Compound  Space group  Theory  Result
GdTl3  Pm-3m  r²SCAN  principal component of the electric field gradient at the thallium site 28.4 ×10²¹ V/m²; electric field gradient asymmetry η at the thallium nucleus 0.01
ScRuAuZn  Pmmm  r²SCAN  principal component of the electric field gradient at the scandium site 2.15 ×10²¹ V/m²; electric field gradient asymmetry η at the scandium nucleus 0.13; Sc quadrupolar coupling constant C_Q (absolute value) 11.4 MHz; highest NQR transition frequency for Sc 2.45 MHz; principal component of the electric field gradient at the ruthenium site -8.44 ×10²¹ V/m²
Pd2CuAu2  C2/m  r²SCAN  principal component of the electric field gradient at the palladium site 0.56 ×10²¹ V/m²; Pd quadrupolar coupling constant C_Q (absolute value) 8.89 MHz; highest NQR transition frequency for Pd 2.66 MHz; principal component of the electric field gradient at the copper site -1.16 ×10²¹ V/m²; electric field gradient asymmetry η at the copper nucleus 0.10
LiEuSiO4  P21/c  r²SCAN  principal component of the electric field gradient at the lithium site -0.184 ×10²¹ V/m²; electric field gradient asymmetry η at the lithium nucleus 0.12; Li quadrupolar coupling constant C_Q (absolute value) 0.178 MHz; highest NQR transition frequency for Li 0.089 MHz; principal component of the electric field gradient at the silicon site 2.05 ×10²¹ V/m²; electric field gradient asymmetry η at the silicon nucleus 0.39
SrHfO3  R-3c  r²SCAN  principal component of the electric field gradient at the strontium site 4.90 ×10²¹ V/m²; electric field gradient asymmetry η at the strontium nucleus 0.00; Sr quadrupolar coupling constant C_Q (absolute value) 36.1 MHz; highest NQR transition frequency for Sr 6.02 MHz; principal component of the electric field gradient at the hafnium site 4.61 ×10²¹ V/m²; electric field gradient asymmetry η at the hafnium nucleus 0.00
HfMnZn17  R3m  r²SCAN  principal component of the electric field gradient at the hafnium site 4.61 ×10²¹ V/m²; electric field gradient asymmetry η at the hafnium nucleus 0.00; Hf quadrupolar coupling constant C_Q (absolute value) 376 MHz; highest NQR transition frequency for Hf 80.6 MHz; principal component of the electric field gradient at the manganese site 2.86 ×10²¹ V/m²; electric field gradient asymmetry η at the manganese nucleus 0.00
ZrOSe  P4/nmm  r²SCAN  principal component of the electric field gradient at the zirconium site 2.32 ×10²¹ V/m²; electric field gradient asymmetry η at the zirconium nucleus 0.00; Zr quadrupolar coupling constant C_Q (absolute value) 9.88 MHz; highest NQR transition frequency for Zr 2.96 MHz; principal component of the electric field gradient at the oxygen site 1.64 ×10²¹ V/m²; electric field gradient asymmetry η at the oxygen nucleus 0.00
TlUO2(HSeO3)(SeO3)  P21/c  r²SCAN  principal component of the electric field gradient at the thallium site 6.86 ×10²¹ V/m²; electric field gradient asymmetry η at the thallium nucleus 0.57; principal component of the electric field gradient at the uranium site 94.3 ×10²¹ V/m²; electric field gradient asymmetry η at the uranium nucleus 0.27; principal component of the electric field gradient at the hydrogen site 2.95 ×10²¹ V/m²; electric field gradient asymmetry η at the hydrogen nucleus 0.15
LaRhTiO6  C2  r²SCAN  principal component of the electric field gradient at the rhodium site 9.11 ×10²¹ V/m²; electric field gradient asymmetry η at the rhodium nucleus 0.09; principal component of the electric field gradient at the titanium site 3.96 ×10²¹ V/m²; electric field gradient asymmetry η at the titanium nucleus 0.53; Ti quadrupolar coupling constant C_Q (absolute value) 23.7 MHz; highest NQR transition frequency for Ti 4.93 MHz
AgCrTaS4  Imma  r²SCAN  principal component of the electric field gradient at the silver site 1.86 ×10²¹ V/m²; electric field gradient asymmetry η at the silver nucleus 0.42; principal component of the electric field gradient at the chromium site 1.83 ×10²¹ V/m²; electric field gradient asymmetry η at the chromium nucleus 0.77; Cr quadrupolar coupling constant C_Q (absolute value) 6.64 MHz; highest NQR transition frequency for Cr 3.64 MHz
AuSe  C2/c  r²SCAN  principal component of the electric field gradient at the selenium site 13.0 ×10²¹ V/m²; electric field gradient asymmetry η at the selenium nucleus 0.15
Ba3Pd2P2  Immm  r2SCAN+rVV10  principal component of the electric field gradient at the phosphorus site -3.52 ×10²¹ V/m²; electric field gradient asymmetry η at the phosphorus nucleus 0.85
VGaAsO  P4/nmm  r²SCAN  principal component of the electric field gradient at the oxygen site -4.32 ×10²¹ V/m²; electric field gradient asymmetry η at the oxygen nucleus 0.00; O quadrupolar coupling constant C_Q (absolute value) 2.67 MHz; highest NQR transition frequency for O 0.802 MHz
Ce2SiO4Se  Pbcm  r2SCAN+U  principal component of the electric field gradient at the silicon site 2.12 ×10²¹ V/m²; electric field gradient asymmetry η at the silicon nucleus 0.13; principal component of the electric field gradient at the selenium site 2.34 ×10²¹ V/m²; electric field gradient asymmetry η at the selenium nucleus 0.72
YPtAu2  I4/mmm  r²SCAN  principal component of the electric field gradient at the yttrium site 0.51 ×10²¹ V/m²; electric field gradient asymmetry η at the yttrium nucleus 0.00
LaZrNi10  Pmmm  r²SCAN  principal component of the electric field gradient at the lanthanum site 7.37 ×10²¹ V/m²; electric field gradient asymmetry η at the lanthanum nucleus 0.34; La quadrupolar coupling constant C_Q (absolute value) 36.7 MHz; highest NQR transition frequency for La 7.78 MHz; principal component of the electric field gradient at the zirconium site 9.31 ×10²¹ V/m²; electric field gradient asymmetry η at the zirconium nucleus 0.14
Y3Rh4Zn4  Immm  r²SCAN  principal component of the electric field gradient at the zinc site -1.97 ×10²¹ V/m²; electric field gradient asymmetry η at the zinc nucleus 0.46; Zn quadrupolar coupling constant C_Q (absolute value) 5.82 MHz; highest NQR transition frequency for Zn 1.68 MHz
Ba6Lu2W3O18  R-3m  r²SCAN  principal component of the electric field gradient at the lutetium site 3.10 ×10²¹ V/m²; electric field gradient asymmetry η at the lutetium nucleus 0.00; Lu quadrupolar coupling constant C_Q (absolute value) 261 MHz; highest NQR transition frequency for Lu 56.0 MHz
Cs2MnBr2Cl4  I4/mmm  r2SCAN+U+rVV10  principal component of the electric field gradient at the cesium site 1.45 ×10²¹ V/m²; electric field gradient asymmetry η at the cesium nucleus 0.00; Cs quadrupolar coupling constant C_Q (absolute value) 0.120 MHz; highest NQR transition frequency for Cs 0.026 MHz; principal component of the electric field gradient at the manganese site 0.86 ×10²¹ V/m²; electric field gradient asymmetry η at the manganese nucleus 0.00
Sr3Pd2Ga3  Cmcm  r²SCAN  principal component of the electric field gradient at the palladium site -6.65 ×10²¹ V/m²; electric field gradient asymmetry η at the palladium nucleus 0.60; Pd quadrupolar coupling constant C_Q (absolute value) 106 MHz; highest NQR transition frequency for Pd 30.0 MHz
Ca4PI5  C2/m  r2SCAN+rVV10  principal component of the electric field gradient at the phosphorus site -0.44 ×10²¹ V/m²; electric field gradient asymmetry η at the phosphorus nucleus 0.03
Sb3SBr7  Cm  r2SCAN+rVV10  principal component of the electric field gradient at the sulfur site -4.55 ×10²¹ V/m²; electric field gradient asymmetry η at the sulfur nucleus 0.82; S quadrupolar coupling constant C_Q (absolute value) 7.64 MHz; highest NQR transition frequency for S 4.22 MHz
Sc3MoC3  Cmcm  r²SCAN  principal component of the electric field gradient at the molybdenum site -26.6 ×10²¹ V/m²; electric field gradient asymmetry η at the molybdenum nucleus 0.71; Mo quadrupolar coupling constant C_Q (absolute value) 14.2 MHz; highest NQR transition frequency for Mo 3.93 MHz
Hf4CoGa  P4/mcc  r²SCAN  principal component of the electric field gradient at the hafnium site 16.4 ×10²¹ V/m²; electric field gradient asymmetry η at the hafnium nucleus 0.13; Hf quadrupolar coupling constant C_Q (absolute value) 1336 MHz; highest NQR transition frequency for Hf 286 MHz; principal component of the electric field gradient at the cobalt site -2.08 ×10²¹ V/m²; electric field gradient asymmetry η at the cobalt nucleus 0.00